| compound | symmetry | case | theory | surface electron affinity [eV] |
|---|---|---|---|---|
| W$_{3}$MoSe$_{8}$(0001) slab | No. 187 | top layer Se, then W, Se, Se, W, Se, Se and Mo, from the bulk band edges | HSE06 hybrid DFT | 3.8 |